Calculated properties

Task: estimate the DFT (r2SCAN) result for Ir1 Rh1 Sc1 Si2 (I-4m2, tetragonal).
Answer: a-axis resistivity at 300 K 27 micro-ohm cm and c-axis resistivity at 300 K 13 micro-ohm cm

Q: What does DFT (r2SCAN) give for N3 Ti4 (Cmmm, orthorhombic)?
A: The a-axis resistivity at 300 K is 29 micro-ohm cm, the ρ_b(300 K) is 35 micro-ohm cm and the c-axis resistivity at 300 K is 27 micro-ohm cm.

Q: What does DFT-PBEsol give for Fe3Co4Al (P4/mmm)?
A: The a-axis resistivity at 300 K is 4.4 micro-ohm cm and the c-axis resistivity at 300 K is 4.2 micro-ohm cm.

Task: estimate the DFT (r2SCAN) result for La2Ni4GeP3 (P-4m2).
Answer: a-axis resistivity at 300 K 40 micro-ohm cm and c-axis resistivity at 300 K 72 micro-ohm cm

As measured, Al (Fm-3m) has a resistivity of 2.67 μΩ cm (bulk). As measured, Al (fcc, Fm-3m) has a resistivity of 2.7 μΩ cm (bulk).
Q: What does DFT (r2SCAN) give for hexagonal close-packed Al?
A: The a-axis resistivity at 300 K is 2.6 micro-ohm cm and the c-axis resistivity at 300 K is 2.2 micro-ohm cm.

Q: What does DFT (r2SCAN) give for Ge1 Sc1 Se1 (P4/nmm, tetragonal)?
A: The a-axis resistivity at 300 K is 17 micro-ohm cm and the c-axis resistivity at 300 K is 290 micro-ohm cm.

Task: estimate the DFT (r2SCAN) result for In3 Se4 (R-3m, rhombohedral).
Answer: a-axis resistivity at 300 K 71 micro-ohm cm and c-axis resistivity at 300 K 520 micro-ohm cm

Task: estimate the PBEsol with spin–orbit coupling result for YPdAuSi2 (I-4m2).
Answer: a-axis resistivity at 300 K 17 micro-ohm cm and c-axis resistivity at 300 K 9.1 micro-ohm cm